Computed values

Rh2O3(II)-type indium oxide, p-type carriers by HSE06+SOC → Seebeck coefficient α for a doping density of 1e+18/cm³ at 300 K 811 μV/K, Seebeck coefficient α for a doping density of 1e+19/cm³ at 300 K 613 μV/K, Seebeck coefficient α for a doping density of 1e+20/cm³ at 300 K 416 μV/K, Seebeck coefficient α for a doping density of 1e+21/cm³ at 300 K 230 μV/K
BaCaAg₂P₂ (P3̄m1), p-type carriers by HSE06+SOC → Seebeck coefficient α for a doping density of 1e+18/cm³ at 300 K 376 μV/K, Seebeck coefficient α for a doping density of 1e+19/cm³ at 300 K 191 μV/K, Seebeck coefficient α for a doping density of 1e+20/cm³ at 300 K 58 μV/K
Na₂LiAlP₂ (Cmce), conduction-band electrons by r2SCAN+SOC → Seebeck coefficient α for a doping density of 1e+18/cm³ at 300 K -551 μV/K, Seebeck coefficient α for a doping density of 1e+19/cm³ at 300 K -355 μV/K, Seebeck coefficient α for a doping density of 1e+20/cm³ at 300 K -170 μV/K, Seebeck coefficient α for a doping density of 1e+21/cm³ at 300 K -40 μV/K
tungsten diphosphide (WP₂) (Cmc2₁), p-type carriers by r2SCAN+SOC (remark: The undoped crystal's own electrons and holes change the coefficient by 10 μV/K or more up to 10²¹ per cm³ at 300 K, up to 10²¹ at 600 K and up to 10²¹ at 900 K, and the second set's often at heavier doping and lower temperature too. Those values hang on the overlap, and on giving electrons and holes the same relaxation time. r2SCAN can close a real gap. HSE06 gives these bands no gap) → Seebeck coefficient α for a doping density of 1e+18/cm³ at 300 K 2 μV/K, Seebeck coefficient α for a doping density of 1e+19/cm³ at 300 K 2 μV/K, Seebeck coefficient α for a doping density of 1e+20/cm³ at 300 K 2 μV/K, Seebeck coefficient α for a doping density of 1e+21/cm³ at 300 K 1 μV/K
TeS (P1), electrons by r2SCAN+SOC (remark: The undoped crystal's own electrons and holes change the coefficient by 10 μV/K or more up to 10¹⁸ per cm³ at 900 K, and the second set's often at heavier doping and lower temperature too. Those values hang on the gap, and on giving electrons and holes the same relaxation time. r2SCAN usually makes a gap too narrow. HSE06 gives these bands a gap of 1.33 eV) → Seebeck coefficient α for a doping density of 1e+18/cm³ at 300 K -445 μV/K, Seebeck coefficient α for a doping density of 1e+19/cm³ at 300 K -251 μV/K, Seebeck coefficient α for a doping density of 1e+20/cm³ at 300 K -93 μV/K, Seebeck coefficient α for a doping density of 1e+21/cm³ at 300 K -49 μV/K
Cu₂CdIn₂Se₅ (Cm), p-type carriers by r2SCAN+SOC (remark: The undoped crystal's own electrons and holes change the coefficient by 10 μV/K or more up to 10¹⁹ per cm³ at 300 K, up to 10²⁰ at 600 K and up to 10²⁰ at 900 K, and the second set's often at heavier doping and lower temperature too. Those values, of which some even have their sign reversed, hang on the gap, and on giving electrons and holes the same relaxation time. r2SCAN can close a real gap. HSE06 gives these bands a gap of 0.58 eV) → Seebeck coefficient α for a doping density of 1e+18/cm³ at 300 K -16 μV/K, Seebeck coefficient α for a doping density of 1e+19/cm³ at 300 K 115 μV/K, Seebeck coefficient α for a doping density of 1e+20/cm³ at 300 K 108 μV/K, Seebeck coefficient α for a doping density of 1e+21/cm³ at 300 K 42 μV/K
Ba₃Ir₂H₁₂ (P3̄m1), conduction-band electrons by r2SCAN+SOC → Seebeck coefficient α for a doping density of 1e+18/cm³ at 300 K -644 μV/K, Seebeck coefficient α for a doping density of 1e+19/cm³ at 300 K -447 μV/K, Seebeck coefficient α for a doping density of 1e+20/cm³ at 300 K -259 μV/K, Seebeck coefficient α for a doping density of 1e+21/cm³ at 300 K -91 μV/K
Ba₃Te₂Se (P3̄m1), p-type carriers by HSE06+SOC → Seebeck coefficient α for a doping density of 1e+18/cm³ at 300 K 430 μV/K, Seebeck coefficient α for a doping density of 1e+19/cm³ at 300 K 244 μV/K, Seebeck coefficient α for a doping density of 1e+20/cm³ at 300 K 113 μV/K, Seebeck coefficient α for a doping density of 1e+21/cm³ at 300 K 35 μV/K
K₃MoO₃(PO₄) (C2/m), p-type carriers by HSE06+SOC (remark: The holes are so heavy that they may hop rather than move in bands, which the calculation assumes) → Seebeck coefficient α for a doping density of 1e+18/cm³ at 300 K 736 μV/K, Seebeck coefficient α for a doping density of 1e+19/cm³ at 300 K 538 μV/K, Seebeck coefficient α for a doping density of 1e+20/cm³ at 300 K 338 μV/K, Seebeck coefficient α for a doping density of 1e+21/cm³ at 300 K 130 μV/K
ordered InAs₀.₂₅P₀.₇₅ (Amm2), p-type carriers by r2SCAN+SOC (remark: The undoped crystal's own electrons and holes change the coefficient by 10 μV/K or more up to 10¹⁸ per cm³ at 900 K, and the second set's often at heavier doping and lower temperature too. Those values hang on the gap, and on giving electrons and holes the same relaxation time. r2SCAN usually makes a gap too narrow. HSE06 gives these bands a gap of 1.06 eV) → Seebeck coefficient α for a doping density of 1e+18/cm³ at 300 K 461 μV/K, Seebeck coefficient α for a doping density of 1e+19/cm³ at 300 K 273 μV/K, Seebeck coefficient α for a doping density of 1e+20/cm³ at 300 K 128 μV/K, Seebeck coefficient α for a doping density of 1e+21/cm³ at 300 K 45 μV/K
Sr₂OTe (P4/nmm), p-type carriers by HSE06+SOC → Seebeck coefficient α for a doping density of 1e+18/cm³ at 300 K 549 μV/K, Seebeck coefficient α for a doping density of 1e+19/cm³ at 300 K 351 μV/K, Seebeck coefficient α for a doping density of 1e+20/cm³ at 300 K 161 μV/K, Seebeck coefficient α for a doping density of 1e+21/cm³ at 300 K 39 μV/K
orthorhombic germanium monosulfide, p-type carriers by HSE06+SOC → Seebeck coefficient α for a doping density of 1e+18/cm³ at 300 K 516 μV/K, Seebeck coefficient α for a doping density of 1e+19/cm³ at 300 K 320 μV/K, Seebeck coefficient α for a doping density of 1e+20/cm³ at 300 K 146 μV/K, Seebeck coefficient α for a doping density of 1e+21/cm³ at 300 K 68 μV/K
ordered Ga₀.₂₅Al₀.₇₅Sb (P4̄3m), p-type carriers by HSE06+SOC → Seebeck coefficient α for a doping density of 1e+18/cm³ at 300 K 420 μV/K, Seebeck coefficient α for a doping density of 1e+19/cm³ at 300 K 229 μV/K, Seebeck coefficient α for a doping density of 1e+20/cm³ at 300 K 82 μV/K, Seebeck coefficient α for a doping density of 1e+21/cm³ at 300 K 25 μV/K
RbDyS₂ (R3̄m), conduction-band electrons by r2SCAN+SOC → Seebeck coefficient α for a doping density of 1e+18/cm³ at 300 K -530 μV/K, Seebeck coefficient α for a doping density of 1e+19/cm³ at 300 K -334 μV/K, Seebeck coefficient α for a doping density of 1e+20/cm³ at 300 K -152 μV/K, Seebeck coefficient α for a doping density of 1e+21/cm³ at 300 K -42 μV/K
ordered Hg₀.₂₅Zn₀.₇₅S (Pmn2₁), p-type carriers by HSE06+SOC → Seebeck coefficient α for a doping density of 1e+18/cm³ at 300 K 506 μV/K, Seebeck coefficient α for a doping density of 1e+19/cm³ at 300 K 314 μV/K, Seebeck coefficient α for a doping density of 1e+20/cm³ at 300 K 156 μV/K, Seebeck coefficient α for a doping density of 1e+21/cm³ at 300 K 63 μV/K
thallium fluoroberyllate (Tl₂BeF₄) (Pnma), p-type carriers by r2SCAN+SOC (remark: The holes are so heavy that they may hop rather than move in bands, which the calculation assumes) → Seebeck coefficient α for a doping density of 1e+18/cm³ at 300 K 796 μV/K, Seebeck coefficient α for a doping density of 1e+19/cm³ at 300 K 597 μV/K, Seebeck coefficient α for a doping density of 1e+20/cm³ at 300 K 399 μV/K, Seebeck coefficient α for a doping density of 1e+21/cm³ at 300 K 200 μV/K
Ba2YInTe5 (Cmc21), holes by r2SCAN+SOC (remark: The undoped crystal's own electrons and holes change the coefficient by 10 μV/K or more up to 10¹⁸ per cm³ at 900 K, and the second set's often at heavier doping and lower temperature too. Those values hang on the gap, and on giving electrons and holes the same relaxation time. r2SCAN usually makes a gap too narrow. HSE06 gives these bands a gap of 1.14 eV) → Seebeck coefficient α for a doping density of 1e+18/cm³ at 300 K 441 μV/K, Seebeck coefficient α for a doping density of 1e+19/cm³ at 300 K 254 μV/K, Seebeck coefficient α for a doping density of 1e+20/cm³ at 300 K 114 μV/K, Seebeck coefficient α for a doping density of 1e+21/cm³ at 300 K 23 μV/K
silicon diselenide (SiSe₂) (P2₁/c), p-type carriers by r2SCAN+SOC → Seebeck coefficient α for a doping density of 1e+18/cm³ at 300 K 716 μV/K, Seebeck coefficient α for a doping density of 1e+19/cm³ at 300 K 518 μV/K, Seebeck coefficient α for a doping density of 1e+20/cm³ at 300 K 320 μV/K, Seebeck coefficient α for a doping density of 1e+21/cm³ at 300 K 127 μV/K
half-Heusler MgCuBi, conduction-band electrons by r2SCAN+SOC (remark: The undoped crystal's own electrons and holes change the coefficient by 10 μV/K or more up to 10²¹ per cm³ at 300 K, up to 10²¹ at 600 K and up to 10²¹ at 900 K, and the second set's often at heavier doping and lower temperature too. Those values hang on the overlap, and on giving electrons and holes the same relaxation time. r2SCAN can close a real gap. HSE06 gives these bands no gap) → Seebeck coefficient α for a doping density of 1e+18/cm³ at 300 K -3 μV/K, Seebeck coefficient α for a doping density of 1e+19/cm³ at 300 K -3 μV/K, Seebeck coefficient α for a doping density of 1e+20/cm³ at 300 K -4 μV/K, Seebeck coefficient α for a doping density of 1e+21/cm³ at 300 K -6 μV/K
Ga₅As₃S₃ (Pmm2), conduction-band electrons by r2SCAN+SOC → Seebeck coefficient α for a doping density of 1e+18/cm³ at 300 K -271 μV/K, Seebeck coefficient α for a doping density of 1e+19/cm³ at 300 K -122 μV/K, Seebeck coefficient α for a doping density of 1e+20/cm³ at 300 K -51 μV/K
tetragonal scheelite bismuth vanadate, p-type carriers by HSE06+SOC → Seebeck coefficient α for a doping density of 1e+18/cm³ at 300 K 679 μV/K, Seebeck coefficient α for a doping density of 1e+19/cm³ at 300 K 481 μV/K, Seebeck coefficient α for a doping density of 1e+20/cm³ at 300 K 287 μV/K, Seebeck coefficient α for a doping density of 1e+21/cm³ at 300 K 116 μV/K
rubidium metaarsenite (RbAsO₂) (Pbcm), p-type carriers by r2SCAN+SOC (remark: The holes are so heavy that they may hop rather than move in bands, which the calculation assumes) → Seebeck coefficient α for a doping density of 1e+18/cm³ at 300 K 753 μV/K, Seebeck coefficient α for a doping density of 1e+19/cm³ at 300 K 554 μV/K, Seebeck coefficient α for a doping density of 1e+20/cm³ at 300 K 357 μV/K, Seebeck coefficient α for a doping density of 1e+21/cm³ at 300 K 169 μV/K
MgBeSi₂As₄ (I4̄), p-type carriers by r2SCAN+SOC → Seebeck coefficient α for a doping density of 1e+18/cm³ at 300 K 498 μV/K, Seebeck coefficient α for a doping density of 1e+19/cm³ at 300 K 304 μV/K, Seebeck coefficient α for a doping density of 1e+20/cm³ at 300 K 140 μV/K, Seebeck coefficient α for a doping density of 1e+21/cm³ at 300 K 54 μV/K
lithium zinc germanate (Li₂ZnGeO₄) (Pmn2₁), p-type carriers by r2SCAN+SOC → Seebeck coefficient α for a doping density of 1e+18/cm³ at 300 K 760 μV/K, Seebeck coefficient α for a doping density of 1e+19/cm³ at 300 K 562 μV/K, Seebeck coefficient α for a doping density of 1e+20/cm³ at 300 K 366 μV/K, Seebeck coefficient α for a doping density of 1e+21/cm³ at 300 K 184 μV/K
ZnGaAlTeSe₃ (P1), p-type carriers by r2SCAN+SOC → Seebeck coefficient α for a doping density of 1e+18/cm³ at 300 K 458 μV/K, Seebeck coefficient α for a doping density of 1e+19/cm³ at 300 K 269 μV/K, Seebeck coefficient α for a doping density of 1e+20/cm³ at 300 K 125 μV/K, Seebeck coefficient α for a doping density of 1e+21/cm³ at 300 K 60 μV/K
CIPSe (CuInP₂Se₆) (P3̄1c), conduction-band electrons by r2SCAN+SOC (remark: The undoped crystal's own electrons and holes change the coefficient by 10 μV/K or more up to 10¹⁸ per cm³ at 600 K and up to 10¹⁹ at 900 K, and the second set's often at heavier doping and lower temperature too. Those values hang on the gap, and on giving electrons and holes the same relaxation time. r2SCAN usually makes a gap too narrow) → Seebeck coefficient α for a doping density of 1e+18/cm³ at 300 K -293 μV/K, Seebeck coefficient α for a doping density of 1e+19/cm³ at 300 K -120 μV/K, Seebeck coefficient α for a doping density of 1e+20/cm³ at 300 K -57 μV/K
Mg₃Hf₂TiN₆ (C2/m), conduction-band electrons by r2SCAN+SOC (remark: The undoped crystal's own electrons and holes change the coefficient by 10 μV/K or more up to 10¹⁸ per cm³ at 900 K, and the second set's often at heavier doping and lower temperature too. Those values hang on the gap, and on giving electrons and holes the same relaxation time. r2SCAN usually makes a gap too narrow. HSE06 gives these bands a gap of 1.73 eV) → Seebeck coefficient α for a doping density of 1e+18/cm³ at 300 K -489 μV/K, Seebeck coefficient α for a doping density of 1e+19/cm³ at 300 K -299 μV/K, Seebeck coefficient α for a doping density of 1e+20/cm³ at 300 K -145 μV/K, Seebeck coefficient α for a doping density of 1e+21/cm³ at 300 K -41 μV/K
BaAu₂GeSeS₃ (P1), conduction-band electrons by HSE06+SOC → Seebeck coefficient α for a doping density of 1e+18/cm³ at 300 K -366 μV/K, Seebeck coefficient α for a doping density of 1e+19/cm³ at 300 K -186 μV/K, Seebeck coefficient α for a doping density of 1e+20/cm³ at 300 K -79 μV/K, Seebeck coefficient α for a doping density of 1e+21/cm³ at 300 K -29 μV/K
lithium zinc phosphate (LiZnPO₄) (Pna2₁), conduction-band electrons by HSE06+SOC → Seebeck coefficient α for a doping density of 1e+18/cm³ at 300 K -412 μV/K, Seebeck coefficient α for a doping density of 1e+19/cm³ at 300 K -220 μV/K, Seebeck coefficient α for a doping density of 1e+20/cm³ at 300 K -72 μV/K
calcium titanium silicate (CaTiSiO₅) (C2/c), p-type carriers by HSE06+SOC → Seebeck coefficient α for a doping density of 1e+18/cm³ at 300 K 733 μV/K, Seebeck coefficient α for a doping density of 1e+19/cm³ at 300 K 535 μV/K, Seebeck coefficient α for a doping density of 1e+20/cm³ at 300 K 338 μV/K, Seebeck coefficient α for a doping density of 1e+21/cm³ at 300 K 154 μV/K
TiP-type HfAs (P63/mmc), electrons by r2SCAN+SOC (remark: The undoped crystal's own electrons and holes change the coefficient by 10 μV/K or more up to 10²¹ per cm³ at 300 K, up to 10²¹ at 600 K and up to 10²¹ at 900 K, and the second set's often at heavier doping and lower temperature too. Those values hang on the overlap, and on giving electrons and holes the same relaxation time. r2SCAN can close a real gap. HSE06 gives these bands no gap) → Seebeck coefficient α for a doping density of 1e+18/cm³ at 300 K -18 μV/K, Seebeck coefficient α for a doping density of 1e+19/cm³ at 300 K -18 μV/K, Seebeck coefficient α for a doping density of 1e+20/cm³ at 300 K -18 μV/K, Seebeck coefficient α for a doping density of 1e+21/cm³ at 300 K -18 μV/K
palladium nitrate (Pd(NO₃)₂) (P2₁/c), p-type carriers by HSE06+SOC → Seebeck coefficient α for a doping density of 1e+18/cm³ at 300 K 731 μV/K, Seebeck coefficient α for a doping density of 1e+19/cm³ at 300 K 533 μV/K, Seebeck coefficient α for a doping density of 1e+20/cm³ at 300 K 335 μV/K, Seebeck coefficient α for a doping density of 1e+21/cm³ at 300 K 142 μV/K